Calculated properties

formula  symmetry  system  theory  remark  result
amorphous AlN  -  Hf on Al's site, mean over sites, Fermi level at the valence band's top, against hcp Hf and fcc Al  r2SCAN  the same calculation in HSE06 failed its lab check in oxides; a learned potential made the glass  formation energy for q = +1 -1.02 eV; formation energy for q = 0 1.35 eV; formation energy for q = -1 3.91 eV
Ge3 Si4 Sn1  Cm  -  MACE-MPA-0 (machine-learned potential)  -  lowest optical-branch frequency at the BZ center (negative for an imaginary mode) 60.26 cm-1
Pd7Ni  Fm-3m  spins ferromagnetic  PBEsol  -  cell volume per atom 14.1 Å3/atom
Ga2 Sr5  Ibam  -  r2SCAN  -  4s orbital population per Ga atom (occupied states) 1.7; centroid of the occupied Ga 4s PDOS (EF = 0) -5.47 eV; 4p orbital population per Ga atom (occupied states) 3.7; centroid of the occupied Ga 4p PDOS (EF = 0) -0.82 eV
VSTe  R-3m  -  rev-vdW-DF2  -  calculated bandgap energy 0.00 eV
Al2 Ni3 Ta1  P4/mmm  -  revTPSS  -  cell volume per atom 12.4 Å3/atom
Ge1 Hf2  I4/mcm  -  r2SCAN+rVV10  -  bulk modulus 144 GPa
Co1 In4 Ni3  Im3̄m  -  HSE12  -  cell volume per atom 15.4 Å3/atom
ZnFeSnF6  C2  -  r2SCAN+U  -  shortest Fe–F distance 1.98 Å; shortest Zn–F distance 2.01 Å; shortest Sn–F distance 2.26 Å
Hg1 S1 Se2 Zn2  I4̄m2  -  SevenNet-l3i5 (machine-learned potential)  -  single-crystal elastic constant C44 23.85 GPa; νH 0.350; longitudinal sound velocity vl (polycrystalline) 3.649 km/s; polycrystalline shear wave velocity 1.752 km/s; Debye temperature derived from elastic moduli 201.5 K
Rh1 Ru3  Imm2  (100)-oriented surface, film 8.1 angstroms in thickness  optB88-vdW  -  workfunction 4.80 eV
Ge1 Pt1 S1  Pca2₁  temperature: 600 K  r2SCAN  -  frequency at which the normalised accumulated lattice thermal conductivity for 100 nm crystallites reaches 50% 75 cm-1; frequency at which the normalised accumulated lattice thermal conductivity for 100 nm crystallites reaches 90% 125 cm-1
Bi1 Sn2 Y1  P4/mmm  -  r2SCAN+rVV10  -  Y 4d PDOS at EF (states/eV/Y atom) 0.46; Sn 5s PDOS at EF (states/eV/Sn atom) 0.057; Sn 5p PDOS at EF (states/eV/Sn atom) 0.34; Bi 6s PDOS at EF (states/eV/Bi atom) 0.042; Bi 6p PDOS at EF (states/eV/Bi atom) 0.30
CaRh2Ge2  P4/nmm  -  r2SCAN  -  spectral width of the indefinite-permittivity range 0.00 eV; average interband contribution to Im(ε) in the 800–2500 nm range 44
Br2 Cl4 Rb2 Ti1  I4/mmm  (001) in-plane biaxial strain of +1.6%  SCAN0  -  calculated bandgap energy 4.03 eV
Mo1 N2 Zn1  P6₃/mmc  (101̄0) in-plane biaxial strain of -1.5%  PBEsol  -  E_strained − E_unstrained 7.521 meV atom⁻¹; average in-plane stress (σxx + σyy)/2 (tensile > 0) -8.526 GPa
alpha-quartz germanium dioxide  P3₁21  Hf on the Ge site adjacent to a H interstitial defect (Hf_{Ge}–Hᵢ)  r2SCAN  the host may rearrange around Hf_Ge–H_i(-1)  metastable ε(0/-) − Ev 2.99 eV
B1 Ba1 Bi1 S4  C2/m  B vacancy defect (VB), in the growth environment that most promotes this defect  r2SCAN with HSE06 band edges  -  midgap formation energy 0.42 eV
Ba1 Ga1 I1 O6  P312  -  r2SCAN  -  E_above_hull 0.0 meV atom⁻¹; atomization energy per atom 4.18 eV/atom; density 5.32 g cm⁻³; formation energy per atom including spin-orbit coupling -1.592 eV/atom
Bi4 Se3 Te3  Cm  -  r2SCAN and r2SCAN+rVV10  -  static k value 61.0
Rb2Ac2HfSe6  C2/m  -  r2SCAN+rVV10  -  cell volume per atom 35.4 Å3/atom
Nb1 Pt6 Rh2  P4₂/mnm  -  r2SCAN  -  calculated bandgap energy 0.00 eV
Cu2 Hg1 S3 Se1 Si1  Cm  -  r2SCAN+rVV10  -  cell volume per atom 19.7 Å3/atom
In1 La1 O1 P1  R3̄m  (011̄5)-oriented surface, outermost layer O, subsurface In, from the bulk band edges  HSE06  -  surface EA 1.90 eV
W₀.₅Si₀.₁₁N₀.₃₉ glass  -  -  r2SCAN  a learned potential made the glass; not converged  thermoelectric power at 300 K 0.8 uV/K
MAX-phase V₂GaC (0001) deposited on trigonal Sm₂O₂Se (011̄1)  -  -  r2SCAN+rVV10  -  shortest nearest-neighbor distance across the interface 2.02 Å; interface dipole potential step ΔV 2.09 eV
Ag1 Cu1 Ge1 Te4 Zn1  I4̄  (001) in-plane biaxial strain of -0.75%  r2SCAN+SOC  -  calculated bandgap energy 0.00 eV
Al1 F6 Ga1  R3̄  F vacancy defect (VF)  r2SCAN with HSE06 band edges  -  zero-phonon transition energy for hole capture by the q = 0 defect 6.52 eV; relaxation energy for hole capture in charge state 0 2.40 eV; average vibrational quantum for hole capture by a center of charge 0 51 meV; Huang–Rhys factor (lower bound) for hole capture in the 0 charge state 46.6; crossing-point barrier for nonradiative multiphonon hole capture by the center in charge state 0 1.77 eV; photoluminescence peak energy for radiative recombination of a valence-band hole with the defect in charge state 0 4.12 eV
Ga1 Li1 O8 V4  I4̄  -  r2SCAN+U  -  one-dimensional rms displacement of Li atoms at 298 K 0.096 Å; one-dimensional rms displacement of Ga atoms at 298 K 0.062 Å; one-dimensional rms displacement of V atoms at 298 K 0.062 Å; one-dimensional rms displacement of O atoms at 298 K 0.069 Å
Mn1 O8 Pb1 Se2  R32  -  r2SCAN+U  -  valence band effective density of states Nv at 300 K 3.3e+20 per cm³; valence-band separation Ev1 − Ev2 within the VBM spin channel 0.08 eV; energy distance to the opposite-spin VBM 0.94 eV
potassium metaphosphate  Pnma  -  r2SCAN  -  electron band mass 0.55 m_e
C₁₃H₁₂N₂O₄  P2₁  -  r2SCAN + SOC  -  energy separation of the spin-split valence bands 0.00 meV; energy separation of the spin-split conduction bands 0.00 meV